DFT results

[r²SCAN] Ca7Ni4Si13 (P4/m): colour CIELAB (L*) = 78, colour CIELAB (a*) = -1, colour CIELAB (b*) = 2, colour CIELAB (C*) = 2
[optB88-vdW] tetragonal BaMn2As2 (barium manganese arsenide) (I4/mmm, no. 139): formation energy = -0.72 eV per atom
[r2SCAN+U] Ba4NiO6 (R-3c): strongest infrared line = 157 cm-1, strongest infrared line's intensity = 1931 km/mol, total infrared intensity = 6771 km/mol, highest polar longitudinal frequency = 505 cm-1
[r²SCAN] orthorhombic lead cadmium platinum oxide Pb2CdPtO6 (Cmmm, no. 65): absorption of a small sphere in water (400 to 700 nm) = 13 μm²/μm³, absorption of a small sphere in water (700 to 1350 nm) = 7.5 μm²/μm³
[HSE] orthorhombic Cd3SeS2 (Fdd2, no. 43), Se-on-Cd antisite defect, site 16b at 0.01 0.08 0.5: transition level above valence band (+2/+1) = 0.36 eV, transition level below conduction band (+2/+1) = 1.53 eV, transition level above valence band (+1/0) = 0.59 eV, transition level below conduction band (+1/0) = 1.30 eV
[r2SCAN shifted to the HSE06 gap] trigonal cesium platinum carbide Cs2PtC2 (P-3m1, no. 164): refractive index at 589 nm (across c) = 2.21, refractive index at 589 nm (along c) = 6.74
[r²SCAN] cubic Y-Fe-Sn compound Y12Fe6Sn (Im-3, no. 204): log moment slope with log volume = 0.84, hydrostatic bulk modulus = 54.9 GPa
[rev-vdW-DF2] NbW3Mo6 (P21/m), (010) surface, 8.9 Å film (remark: doubtful: it includes the strain energy of another functional's geometry): surface energy = 3.27 J/m²
[HSE] cubic rubidium strontium magnesium hydride Rb2SrMgH6 (Fm-3m, no. 225): calculated band gap = 3.95 eV
[HSE] triclinic C16H14Cl3N3O (P-1, no. 2): calculated least direct gap = 2.93 eV, calculated band gap with spin-orbit coupling = 2.91 eV
[r2SCAN-L] Ca5Cu2Cd (Fmmm), Al substituting for Cd, 1 in 4 (remark: doubtful: it includes the strain energy of another functional's geometry): substitution energy = 0.16 eV
[r2SCAN with HSE06 band edges] orthorhombic magnesium cadmium sulfide Mg2CdS3 (Fdd2, no. 43), substitutional Li impurity at the Mg site, site 8a at 0 0 0.5: transition level above valence band (0/-1) = 1.01 eV, transition level below conduction band (0/-1) = 2.56 eV
[r2SCAN+SOC] tetragonal Bi2TmO4Cl (P4/mmm, no. 123), holes in the valence band: highest power factor over relaxation time (with a coefficient of at least 100 microvolt per K, 300 K) = 12 ×10¹⁰ W/(m K² s)
[r²SCAN] orthorhombic Ba-Cu-In compound Ba2Cu2In (Cmmm, no. 65): permittivity at 633 nm (ε1) = -4.1, permittivity at 633 nm (ε2) = 12
[HSE] monoclinic neodymium manganese oxide Nd5Mn2O12 (C2/m, no. 12) (remark: 4f moments left out): sizes of the largest moments within atomic spheres (Mn) = 2.63 μB, sizes of the largest moments within atomic spheres (O) = 0.18 μB
[r²SCAN] cubic magnesium palladium silicide Mg5Pd10Si16 (F-43m, no. 216): elastic constant (C11) = 205 GPa, elastic constant (C12) = 84.4 GPa, elastic constant (C44) = 69.7 GPa
[r²SCAN] ZnTiF6 (R-3): rms displacement along one axis at 0 K (Zn) = 0.043 Å, rms displacement along one axis at 0 K (Ti) = 0.041 Å, rms displacement along one axis at 0 K (F) = 0.067 Å
[PET-OMAD-S (machine-learned potential)] hexagonal Sc-Ti compound ScTi5 (P-62m, no. 189): lowest optical phonon at the zone centre (negative if imaginary) = 132.2 cm⁻¹
[r2SCAN+rVV10] monoclinic tantalum palladium telluride Ta3Pd3Te14 (P2_1/m, no. 11): states at the Fermi level per eV per atom of its element (Pd 4d) = 0.28, states at the Fermi level per eV per atom of its element (Ta 5d) = 0.38, states at the Fermi level per eV per atom of its element (Te 5s) = 0.015, states at the Fermi level per eV per atom of its element (Te 5p) = 0.31
[r²SCAN] La7Y (P-6m2): volume = 38.0 Å³ per atom
[r2SCAN with HSE06 band edges] cubic barium gallium niobium oxide Ba2GaNbO6 (Fm-3m, no. 225), native O interstitial (remark: further charges may be stable): zero phonon line (hole capture at charge -2) = 3.27 eV, relaxation energy (hole capture at charge -2) = 1.21 eV, mean phonon energy (hole capture at charge -2) = 54 meV, lower bound on the Huang Rhys factor (hole capture at charge -2) = 22.6, classical barrier to nonradiative capture (hole capture at charge -2) = 0.88 eV, emission peak if radiative (hole capture at charge -2) = 2.06 eV
[r²SCAN] tetragonal Cr-Mn-Al compound Cr3MnAl2 (P4mm, no. 99): density = 5.37 g/cm³, energy above competing phases = 49 meV/atom, cohesive energy = 3.63 eV/atom, states at Fermi level = 0.44 per eV per atom
[r²SCAN] tetragonal Ac2GeMoO8 (I-4, no. 82): energy above hull = 0.0 meV/atom, cohesive energy = 6.15 eV/atom, density = 7.06 g/cm³, formation energy with spin-orbit coupling = -2.871 eV/atom
[r²SCAN] cubic nickel boride Ni23B6 (Fm-3m, no. 225): mean Bader charge (Ni) = 0.07 e, mean Bader charge (B) = -0.28 e
[r²SCAN] tetragonal Cu2LaSiP (I4mm, no. 107) (remark: metallic, and in good metals electrons carry most of the heat): bulk over shear modulus = 1.62, longitudinal sound speed = 5.55 km/s, transverse sound speed = 3.23 km/s, mean sound speed = 3.58 km/s, Debye temperature = 417 K, minimum lattice thermal conductivity = 1.0 W/(m K)
[r2SCAN+rVV10] monoclinic C12H8CoN4 (C2/c, no. 15): hole mass (along a) = 0.90 m_e, hole mass (along b) = 13 m_e, hole mass (normal to the ab plane) = 16 m_e
[r²SCAN] monoclinic Sc-Ru-Ga compound Sc3RuGa3 (C2/m, no. 12): colour CIELAB (L*) = 76, colour CIELAB (a*) = 1, colour CIELAB (b*) = 4, colour CIELAB (C*) = 4
[r²SCAN] tetragonal ytterbium iron germanide YbFe2Ge2 (I4/mmm, no. 139): electrons per atom (filled shells, Ge 4s) = 1.3, band centre from the Fermi level (filled shells, Ge 4s) = -9.27 eV, electrons per atom (filled shells, Ge 4p) = 3.1, band centre from the Fermi level (filled shells, Ge 4p) = -3.25 eV
[GGA-PBEsol] tetragonal Au2Pt4MnMgN2 (I4/mmm, no. 139) (remark: not the ground state): formation energy = 0.00 eV per atom
[r²SCAN] monoclinic Pb13O10Br6 (C2/c, no. 15): mean electron effective mass = 0.50 electron masses
[GGA-PBEsol] monoclinic barium calcium sulfide Ba3Ca3S5 (C2/m, no. 12), 2 + 2 superlattice: calculated band gap = 0.00 eV
[r²SCAN] cubic Ba-Os-Ga compound BaOsGa3 (Pm-3m, no. 221): plasma frequency = 2.95 eV, rms Fermi velocity = 4.57 ×10⁵ m/s, resistivity times mean free path = 26.5 ×10⁻¹⁶ Ω m²